Calculated properties

rhombohedral ordered ZnSe$_{0.25}$S$_{0.75}$ (space group R3m) | HSE06 with spin-orbit coupling where it matters, over all directions | effective mass of electrons: 0.19 m0
trigonal WTaSSe$_3$ (space group P$\bar{3}$m1), at 8 GPa | vdW-DF2 | cell volume per atom: 20.5 A^3/atom
monoclinic Mo$_2$YSbO$_9$ (space group C2/c) | G0W0@r²SCAN | G₀W₀ onset energy for fast impact ionization by hot electrons: 8.65 eV | computed G0W0 quasiparticle gap used in the ionisation rate calculation: 5.29 eV | onset energy of fast impact ionization for holes (G0W0): 7.6 eV | G0W0 electron lifetime at 15 eV above the CBM: 1.22 fs
orthorhombic Au$_2$PdSr$_6$ (space group Pnnm) | DFT (r2SCAN) | formation energy: -0.53 eV/atom
orthorhombic Ni$_3$Ta$_2$Se$_8$ (110) surface (space group Pbam) | r²SCAN+rVV10 | surface electron affinity E$_{ea}$ calculated with a semilocal XC functional: 4.84 eV | surface ionization energy (IE) calculated with a semilocal XC functional: 5.30 eV
orthorhombic CuBa$_2$Ge$_3$ (space group Fmmm) | DFT (r2SCAN) | Re ε$_r$ at 633 nm wavelength: 6.6 | imaginary part of the dielectric constant at a wavelength of 633 nm: 15
YbLiO$_2$, (001)-oriented film, about 7 Å thick, with Y for the outermost Yb | hybrid DFT (HSE06) (remark: 4f levels left out) | ionization potential: 5.56 eV
Mg2IrPd (space group P4/mmm) | DFT (r2SCAN) | spectral extent of optical hyperbolicity: 0.00 eV | average imaginary part of the interband relative permittivity (800–2500 nm): 25
orthorhombic AgVO$_5$Se (space group Pbcm) | DFT (r2SCAN) | average QTAIM charge of Ag: 0.71 e | average QTAIM charge of V: 2.33 e | average QTAIM charge of Se: 2.10 e | average QTAIM charge of O: -1.03 e
tetragonal Pd$_2$Pt$_2$SiGe (space group P4mm), 1 + 1 superlattice | DFT (r2SCAN) | formation energy: -0.57 eV/atom
B-Ta$_2$O$_5$ (space group C2/c), point defect Si$_{\mathrm{Ta}}$ | hybrid DFT (HSE06) | (3+/-) CTL above the VBM: 1.60 eV | (3+/-) CTL below the CBM: 3.10 eV
rhombohedral PaKS$_3$ (space group R$\bar{3}$) | r²SCAN+rVV10 | electron density-of-states effective mass: 15 m0 | 300 K effective density of conduction-band states N$_C$: 1.4e+21 per cm³ | energy distance from the lowest conduction band to the next: 0.00 eV | hole effective mass: 2.1 m0 | hole DOS effective mass: 2.4 m0 | effective DOS N$_v$ (T = 300 K): 9.6e+19 per cm³
orthorhombic Mn$_5$Cr$_3$Ti$_4$ (space group Amm2) | DFT (r2SCAN) | ρλ along the worst axis: 47.6 ×10⁻¹⁶ Ω m²
tetragonal RhSr$_2$N (space group P4/mmm) | r²SCAN+rVV10 | principal component of the electric field gradient at the strontium site: -14.4 ×10²¹ V/m² | strontium electric field gradient (EFG) asymmetry parameter: 0.53 | absolute value of the nuclear quadrupole coupling constant of strontium: 106 MHz | max. NQR freq. (Sr): 17.3 MHz | principal component of the electric field gradient at the rhodium site: -17.7 ×10²¹ V/m² | rhodium electric field gradient (EFG) asymmetry parameter: 0.00
rhombohedral Al$_2$Mo$_3$Ti$_3$ (10$\bar{1}$0) surface (space group R32), 10.2 Å film | DFT (PBEsol) | density of states N(E) averaged over approximately E$_F$ ± 0.2 eV: 1.065 states/eV per atom
monoclinic InAu$_3$Y$_3$Mg$_2$ (space group Cm), point defect Pd$_{\mathrm{Au}}$ (next to 2 In, 4 Mg and 3 Y), 1 in 9 | DFT (r2SCAN) | substitution energy E$_{sub}$: 0.09 eV
Rb4K2Be2O5 (space group C2/m) | DFT (r2SCAN) | absolute value of the nuclear quadrupole coupling constant of beryllium: 1.54 MHz | max. NQR freq. (Be): 0.774 MHz
Fe4OF7 (space group Cc) | r²SCAN+U | magnetic moment: 0.00 μB/atom
tetragonal AuCaSr$_2$Ba (space group P4/mmm) | DFT (r2SCAN) | Re ε$_r$ at 633 nm wavelength: -5.0 | imaginary part of the dielectric constant at a wavelength of 633 nm: 8.9
SrCa4O5 (space group C2/m) | DFT (r2SCAN) | phonon contribution to the Helmholtz free energy (T = 50 K): 51 meV/atom | phonon contribution to the Helmholtz free energy (T = 100 K): 50 meV/atom | phonon contribution to the Helmholtz free energy (T = 200 K): 41 meV/atom | phonon contribution to the Helmholtz free energy (T = 298 K): 23 meV/atom | phonon contribution to the Helmholtz free energy (T = 600 K): -72 meV/atom | phonon contribution to the Helmholtz free energy (T = 1000 K): -255 meV/atom
trigonal Li$_2$TeF$_6$ (space group P$\bar{3}$1m) | SevenNet-l3i5+D3(BJ) (machine-learned potential) | cell volume per atom: 11.7 A^3/atom
cubic Na6CoF8 (space group Fm-3m) | r²SCAN+U | minimum cobalt–fluorine bond distance d$_{min}$: 2.05 Å | minimum sodium–fluorine bond distance d$_{min}$: 2.29 Å
orthorhombic Cu$_3$NbTi$_2$ (space group Amm2) | DFT (PBEsol) | density: 7.397 g cm⁻³ | mean NN distance: 2.609 Å | unit cell dimension a: 4.438 Å | b-axis length: 2.705 Å | length of lattice vector c: 14.19 Å | average nearest-neighbor distance at the 12-coordinate Cu site: 2.686 Å
film of TaS$_2$(0001) on Mg$_4$Nb$_2$O$_9$(0001) | r²SCAN+rVV10 | minimum interfacial distance: 2.71 Å | interface dipole barrier: 0.563 eV
monoclinic TlCs$_5$F$_6$ (space group C2/m) | DFT (r2SCAN) | electron effective mass along the b axis: 1.5 m0 | m$_e$* at 11° from c: 1.7 m0 | CB effective mass m$_e$* at 11° from the a* direction: 3.1 m0
rhombohedral Sn$_2$Sr (space group R$\bar{3}$m) | r²SCAN+rVV10 | bulk modulus B$_0$: 40 GPa
monoclinic Mn$_2$ZrF$_8$·6H$_2$O (space group C2/c) | r²SCAN+U+rVV10 | per-atom electron population of the occupied Mn(3d) states: 5.1 | occupied Mn 3d band center relative to the valence band maximum: -1.79 eV | per-atom electron population of the occupied Zr(4d) states: 1.5 | occupied Zr 4d band center relative to the valence band maximum: -5.36 eV | per-atom electron population of the occupied O(2p) states: 5.1 | occupied O 2p band center relative to the valence band maximum: -4.95 eV
orthorhombic TlZr$_4$Sc (space group Cmmm) | r²SCAN+rVV10 | density of states N(E) averaged over approximately E$_F$ ± 0.2 eV: 0.959 states/eV per atom
monoclinic Ba$_2$MnO$_6$H$_6$ (space group P2$_1$/c) | r²SCAN+U | hole effective mass along the b axis: 12 m0 | hole effective mass at 2° from the c* axis: 30 m0
Ti5Ge3 on InGaAs2(001) | r²SCAN with HSE06 band edges (remark: this method failed a lab check: a barrier's change between two contacts on one III–V crystal; this method failed a lab check: a barrier's change between two nitrides or other such compounds on Si or Ge) | φ$_{Bn}$: 0.07 eV | φ$_{Bp}$: 0.45 eV
tetragonal SnGa$_2$Zn$_2$ (space group I4/mmm) | DFT (r2SCAN) | computed electronic band gap E$_g$ with SOC included: 0.00 eV
cubic Zn$_3$RhBa (space group Pm$\bar{3}$m) | DFT (r2SCAN) | absorptive part of the interband relative permittivity at 0.5 eV: 4.2 | absorptive part of the interband relative permittivity at 0.75 eV: 8.4 | absorptive part of the interband relative permittivity at 1 eV: 7.5 | absorptive part of the interband relative permittivity at 1.25 eV: 4.3 | absorptive part of the interband relative permittivity at 1.5 eV: 4.9 | absorptive part of the interband relative permittivity at 2 eV: 7.9